Computed values

Zr6RhTe2 in P-62m by r2SCAN meta-GGA → DOS at E_F 0.60 per eV per atom
(001) YCuSe2 surface in C2/m, Se termination above Y, from the bulk band edges by HSE06 hybrid DFT → surface ionisation energy 5.1 eV
In2Cr3O12 in Ia-3d by r2SCAN meta-GGA → E_form -1.8 eV per atom
Sb8Te9 in R-3m by r2SCAN+rVV10 → F_vib including zero-point energy at 50 K 15 meV/atom, F_vib including zero-point energy at 100 K 7 meV/atom, F_vib including zero-point energy at 200 K -26 meV/atom, F_vib including zero-point energy at 298 K -70 meV/atom, F_vib including zero-point energy at 600 K -250 meV/atom, F_vib including zero-point energy at 1000 K -550 meV/atom
BaLa2VO5 in Immm by r2SCAN+U → average volume of barium atoms by Bader partitioning 24.9 Å3, average volume of lanthanum atoms by Bader partitioning 18.6 Å3, average volume of vanadium atoms by Bader partitioning 9.2 Å3, average volume of oxygen atoms by Bader partitioning 13.9 Å3
Y3Ga5HfO14 in P321 by r2SCAN meta-GGA → B/G 4.07, longitudinal elastic wave velocity (v_l) 5.70 km/s, speed of sound (transverse waves) 2.45 km/s, average sound velocity 2.77 km/s, θ_D 357 K, lower limit of lattice thermal conductivity 1.1 W/m-K
Cs2RbKV2O7 in C2/m by r2SCAN meta-GGA → hole effective mass at 4° from the a axis 6.9 mₑ, b-axis hole mass m_h,b 13 mₑ
stannite Cu2ZnSiTe4 in I-42m by r2SCAN+rVV10 and r2SCAN → wavenumber of the most intense infrared band 324 cm-1, maximum IR mode intensity 403 km/mol, total intensity of the IR-active modes 975 km/mol, ω_LO,max 358 cm-1
Cu3Ti4O12 in Im-3 by r2SCAN meta-GGA → spectral reflectance R(λ) at 450 nm 23 %, spectral reflectance R(λ) at 550 nm 27 %, spectral reflectance R(λ) at 633 nm 29 %, spectral reflectance R(λ) at 650 nm 28 %
BaAgSeF in P4/nmm, Br_Se center by r2SCAN with HSE06 band edges (remark: further charges may be stable) → transition level ε(−1/+1) measured from the VBM 2.02 eV, transition level ε(−1/+1) measured down from the CBM 0.25 eV
Sr2BiGeS5 in Cmc2_1 by HSE06 hybrid DFT → calculated band-gap energy (incl. SOC) 0.00 eV
Sn2As2Te5 in P-3m1, -1% biaxial strain parallel to (0001) by rev-vdW-DF2 → energy relative to the unstrained structure 1.382 meV/atom, average in-plane stress (tensile positive) -0.747 GPa
Mg2ScSn in P4/mmm by HISS → average volume per atom 22 Å3/atom
Sr2MoO5 in P1, holes by r2SCAN + spin-orbit coupling (remark: The holes are so heavy that they may hop rather than move in bands, which the calculation assumes) → maximum S²σ/τ at 300 K 7.4 ×10¹⁰ W/(m K² s), maximum S²σ/τ at 600 K 7.1 ×10¹⁰ W/(m K² s), maximum S²σ/τ at 900 K 6.5 ×10¹⁰ W/(m K² s)
RhSi in P2_1/c, electrons by HSE06 + spin-orbit coupling → maximum S²σ/τ at 300 K 11 ×10¹⁰ W/(m K² s), maximum S²σ/τ at 600 K 27 ×10¹⁰ W/(m K² s), maximum S²σ/τ at 900 K 41 ×10¹⁰ W/(m K² s)
CdIrTeO6 in P-31c by r2SCAN meta-GGA → m_e* 2.60 mₑ